Simulation summary

Calculations on CuRhVS4 in Imma with r2SCAN meta-GGA yield an E above hull of 11 meV atom⁻¹, a cohesive energy of 4.48 eV/atom, a D(EF) of 0.42 per eV per atom, a Sommerfeld constant without mass enhancement of 6.93 mJ/(mol K²) and a crystal density of 4.86 g/cm³.
Calculations on zinc tellurite (ZnTeO3) in Pbca, no. 61 with r2SCAN meta-GGA yield a CV,m at 50 K of 23.5 J/(mol K), a CV,m at 100 K of 50.5 J/(mol K), a CV,m at 200 K of 82.0 J/(mol K), a CV,m at 298 K of 98.5 J/(mol K), a CV,m at 600 K of 116.5 J/(mol K) and a CV,m at 1000 K of 121.5 J/(mol K).
With r2SCAN, harmonic, at constant volume, we obtain for Ta2La3N6 in I4/mmm, no. 139 a r2SCAN harmonic phonon heat capacity at 298 K of 222 J/(mol K).
Calculations on Cr3La2O12 in Fddd, no. 70 with r2SCAN meta-GGA yield a 50 K vibrational entropy of 48 J/(mol K), a 100 K vibrational entropy of 129 J/(mol K), a 200 K vibrational entropy of 275 J/(mol K), a 298 K vibrational entropy of 389 J/(mol K), a 600 K vibrational entropy of 632 J/(mol K) and a 1000 K vibrational entropy of 835 J/(mol K).